Computed values

crystal  space group  theory  remark  result
CaCoS2O8  C2/m, monoclinic  HSE06  other calculations of this phase find no net moment  magnetic moment 3.0 μB/formula unit
Mn2BiBr  P3m1  PBE  -  net magnetic moment 0.00 μB/formula unit
CrNi12Al3  P4/mmm, tetragonal  r2SCAN  -  net magnetic moment per formula unit 0.58 μB
anhydrous copper nitroprusside (FeCuC5N6O)  -  r2SCAN+rVV10  other calculations of this phase find no net moment  magnetic moment 1.00 μB/formula unit
InNbCu4  F-43m  r2SCAN  doubtful; another spin order may be lower  total spin moment 1.84 μB/formula unit
tetragonal spinel copper manganite  -  r2SCAN+U  -  magnetic moment 7.0 μB/formula unit
YbMg2  Fd-3m, cubic  r2SCAN  -  total spin moment per formula unit 0.00 μB
Ca2YIn  P4mm, tetragonal  r2SCAN  -  total magnetic moment 0.18 μB/formula unit
In13N3  R3m, rhombohedral  r2SCAN+rVV10  -  total magnetic moment 0.00 μB/formula unit
Pt2CoNi2Al3  R3m, rhombohedral  HISS  another spin order may be lower  net magnetic moment 2.75 μB per formula unit
spinel manganese thiochromite  -  BEEF-vdW  -  magnetic moment 6.00 μB/formula unit
KNaCa3Sn2  R3m  r2SCAN  -  magnetic moment per formula unit 0.00 μB
GdBiSe3  R3m, rhombohedral  r2SCAN+rVV10  -  net moment 0.00 μB per formula unit
PbCaFeNbO6  F-43m, cubic  PBE  another spin order may be lower  magnetic moment 4.96 μB per formula unit
KTiF3  Pnma  r2SCAN+U  -  magnetic moment 0.00 μB/formula unit
Y2NiB3  Pmmm, orthorhombic  r2SCAN  -  magnetic moment per formula unit 0.00 μB
La2ZnPdO6  P2_1/c, monoclinic  r2SCAN  -  net magnetic moment per formula unit 0.00 μB
MnGeSb2  I-42d, tetragonal  r2SCAN+rVV10  -  magnetic moment per formula unit 0.00 μB
calcium titanate  Pca2_1, orthorhombic  r2SCAN  -  total magnetic moment per formula unit 0.00 μB
SrMoF6  P312, trigonal  PBEsol+U  -  magnetic moment per formula unit 2.0 μB
diiron arsenide  P4/nmm, tetragonal  PBEsol  other calculations of this phase find no net moment  total spin moment 3.17 μB/formula unit
NaSr2Sn3  Cmcm, orthorhombic  r2SCAN+rVV10  -  total spin moment 0.00 μB/formula unit
Cd3MnFeO5  Cm, monoclinic  PBE+U  -  magnetic moment 0.00 μB per formula unit
Zr3Ga  Pmma, orthorhombic  r2SCAN  -  magnetic moment 0.00 μB/formula unit